Zn₂In₂S₅ in R3m by BLYP → volume of the unit cell (hexagonal axes) 662.6 Å³, number of formula units Z 3, volume per atom 24.54 Å³
Ti₄In₃ in P6₃/m by r2SCAN meta-GGA → volume of the unit cell (14 atoms) 269.2 Å³
RbIrS₂ in R3̄m by MACE-MPA-0+D3(BJ) (machine-learned potential) → volume of the unit cell (hexagonal axes) 250.9 Å³, number of atoms in the cell 12
NaRbLa₂O₄ in P6̄m2 by r2SCAN meta-GGA → volume of the unit cell (8 atoms) 145.0 Å³
Ra₂Si in Fm3̄m by r2SCAN meta-GGA → volume of the unit cell 554.4 Å³, number of atoms in the cell 12
Tl₂PuGeSe₄ in P2/m by r2SCAN+rVV10 → volume of the unit cell (8 atoms) 222.2 Å³, volume per atom 27.78 Å³
Mg3WN4 in Pmn21 by r2SCAN meta-GGA → volume of the unit cell 205.0 Å³, number of atoms in the cell 16
In₂AuSb₃ in Imm2 by r2SCAN+rVV10 → volume of the unit cell 389.6 Å³, number of formula units Z 2
Sc₄SnO₂Se in P6̄m2 by optPBE-vdW → volume of the unit cell 130.9 Å³, number of atoms in the cell 8
CaReH₉ in P6₃/mmc by GGA-PBEsol → volume of the unit cell 174.4 Å³, number of atoms in the cell 22
LuCuO3 in Pm-3m by r2SCAN meta-GGA → volume of the unit cell 51.79 Å³, number of formula units Z 1
W₂MoO₉ in Cmmm by GGA-PBEsol → volume of the unit cell (Z = 2) 358.5 Å³